Calculated properties

tetragonal O6 Ru1 Sb1 Zn1 (No. 102) was studied in r2SCAN meta-GGA, where its average volume of zinc atoms by Bader partitioning equals 8.4 Å³, its average volume of ruthenium atoms by Bader partitioning equals 9.9 Å³, its average volume of antimony atoms by Bader partitioning equals 9.1 Å³ and its average volume of oxygen atoms by Bader partitioning equals 12.0 Å³.
Within r2SCAN meta-GGA, tetragonal Sc4Pt5Zn intermetallic (No. 123) is found to have a ρλ figure of merit along the worst transport axis of 12.3 ×10⁻¹⁶ Ω m².
Within HSEsol, Na2GeN2 (I4/mmm) (+1.5% biaxial strain in the (100) plane) is found to have a min. optical phonon freq. at Γ (imag. as negative) of 97.52 cm-1.
La2Zr2O7 pyrochlore was studied in r2SCAN meta-GGA, where its La root mean square displacement (1D RMSD) at 298 K equals 0.081 Å, its Zr root mean square displacement (1D RMSD) at 298 K equals 0.061 Å and its O root mean square displacement (1D RMSD) at 298 K equals 0.082 Å.
monoclinic zirconium rhodium nitride Zr6Rh2N (100) (No. 12) (terminated by Rh over 2 Zr) was studied in r2SCAN meta-GGA, where its WF equals 4.08 eV.
orthorhombic La4Pt3Au intermetallic (No. 25) was studied in r2SCAN meta-GGA, where its G-modulus equals 19.4 GPa, its Young modulus equals 53.9 GPa, its ν equals 0.39, its calculated density equals 10.7 g cm⁻³, its bulk modulus (K) equals 84.1 GPa and its universal anisotropy index A^U equals 0.96.
Conduction electrons in monoclinic Ag1 Al1 P2 S6 (No. 5) was studied in HSE06+SOC, where its S (300 K, doping 1e+18 cm⁻³) equals -379 μV K⁻¹, its S (300 K, doping 1e+19 cm⁻³) equals -192 μV K⁻¹, its S (300 K, doping 1e+20 cm⁻³) equals -58 μV K⁻¹ and its S (300 K, doping 1e+21 cm⁻³) equals -63 μV K⁻¹.
Within HSE06 hybrid DFT, tetragonal Co3Cu intermetallic (No. 139) is found to have a min. optical phonon freq. at Γ (imag. as negative) of -207.3 cm-1.